{"formula": "Co6 Hf5 Sc1", "sg": "Immm", "xc": "r²SCAN + spin-orbit coupling", "magnetic hardness parameter": 1.78, "bound on the energy product [kJ/m³]": 19, "spin magnetisation [T]": 0.31}
{"formula": "Ni1 Pt1 Rh2", "sg": "P4/mmm", "xc": "r²SCAN + spin-orbit coupling", "magnetic hardness parameter": 2.57, "bound on the energy product [kJ/m³]": 49, "spin magnetisation [T]": 0.49}
{"formula": "Fe1 Ga2 Rh4 Zn1", "sg": "P4/mmm", "xc": "r²SCAN + spin-orbit coupling", "magnetic hardness parameter": 0.79, "bound on the energy product [kJ/m³]": 48, "spin magnetisation [T]": 0.49}
{"formula": "Fe9 Hf2 La1", "sg": "R3̄m", "xc": "r²SCAN + spin-orbit coupling", "magnetic hardness parameter": 1.10, "bound on the energy product [kJ/m³]": 295, "spin magnetisation [T]": 1.22}